Compound, Space group, Method, Result
Sr-Mg-Cu compound SrMg₂Cu₂, I4/mmm, DFT-r2SCAN, average QTAIM atomic volume of Sr 20.4 Å^3; average QTAIM atomic volume of Mg 9.9 Å^3; average QTAIM atomic volume of Cu 35.0 Å^3
strontium gallium rhodium oxide (Sr₈GaRh₃O₁₆), I-42m, DFT-r2SCAN, average QTAIM atomic volume of Sr 16.3 Å^3; average QTAIM atomic volume of Ga 6.5 Å^3; average QTAIM atomic volume of Rh 10.3 Å^3; average QTAIM atomic volume of O 13.4 Å^3
Mo-Ni-Sn compound MoNi₁₂Sn₃, P4/mmm, DFT-r2SCAN, average QTAIM atomic volume of Mo 13.0 Å^3; average QTAIM atomic volume of Ni 11.6 Å^3; average QTAIM atomic volume of Sn 14.9 Å^3
Li3Sc2AlS6, C2/m, DFT-r2SCAN, average QTAIM atomic volume of Li 3.7 Å^3; average QTAIM atomic volume of Sc 9.8 Å^3; average QTAIM atomic volume of Al 4.8 Å^3; average QTAIM atomic volume of S 28.7 Å^3
HfZr8Co2, P-1, DFT-r2SCAN, average QTAIM atomic volume of Hf 21.7 Å^3; average QTAIM atomic volume of Zr 20.5 Å^3; average QTAIM atomic volume of Co 21.7 Å^3
La3CuO2Se3, Pnma, DFT-r2SCAN, average QTAIM atomic volume of La 20.1 Å^3; average QTAIM atomic volume of Cu 14.1 Å^3; average QTAIM atomic volume of O 13.5 Å^3; average QTAIM atomic volume of Se 29.2 Å^3
Ba-Ag-In compound Ba₂Ag₂In, C2/m, DFT-r2SCAN, average QTAIM atomic volume of Ba 32.5 Å^3; average QTAIM atomic volume of Ag 34.4 Å^3; average QTAIM atomic volume of In 31.6 Å^3
Y2Sc2BCl5, C2/m, DFT-r2SCAN, average QTAIM atomic volume of Y 15.7 Å^3; average QTAIM atomic volume of Sc 11.5 Å^3; average QTAIM atomic volume of B 23.3 Å^3; average QTAIM atomic volume of Cl 30.3 Å^3
samarium tantalum oxide (Sm₃TaO₇), C222₁, DFT-r2SCAN, average QTAIM atomic volume of Sm 15.4 Å^3; average QTAIM atomic volume of Ta 9.1 Å^3; average QTAIM atomic volume of O 14.3 Å^3
LiBC₄O₈, Pnma, DFT-r2SCAN, average QTAIM atomic volume of Li 3.5 Å^3; average QTAIM atomic volume of B 1.2 Å^3; average QTAIM atomic volume of C 4.5 Å^3; average QTAIM atomic volume of O 16.5 Å^3
Sm-Pd-Sn compound SmPdSn, Pnma, DFT-r2SCAN, average QTAIM atomic volume of Sm 19.5 Å^3; average QTAIM atomic volume of Pd 23.9 Å^3; average QTAIM atomic volume of Sn 25.2 Å^3
Sr3Zn3Si2, Cmcm, DFT-r2SCAN, average QTAIM atomic volume of Sr 21.1 Å^3; average QTAIM atomic volume of Zn 26.6 Å^3; average QTAIM atomic volume of Si 31.4 Å^3